Computed values

Within r2SCAN+U, Mo 3d5/2 in rutile molybdenum(IV) oxide is found to have a binding energy relative to the Fermi level of 229.18 eV. Within r2SCAN, the Nb 3d core level of monoclinic Nb6C5 (space group C2/m) (reference: niobium, in space group 229) is found to have a binding energy relative to the Fermi level of 203.87 eV, a core-level shift of 1.57 eV, an initial-state term of the binding energy shift ΔEB of 1.47 eV and a BE shift due to core-hole screening of 0.10 eV. Nb 3d in L12 Rh3Nb (reference: niobium, in space group 229) was studied in r2SCAN, where its binding energy relative to the Fermi level equals 203.94 eV, its core-level shift equals 1.64 eV, its initial-state term of the binding energy shift ΔEB equals 1.57 eV and its BE shift due to core-hole screening equals 0.08 eV. S 2p in 1T-vanadium(IV) sulfide (reference: 2H-TaS2, in space group 194) was studied in r2SCAN, where its binding energy relative to the Fermi level equals 160.89 eV, its core-level shift equals 0.08 eV, its initial-state term of the binding energy shift ΔEB equals 0.41 eV and its BE shift due to core-hole screening equals -0.34 eV.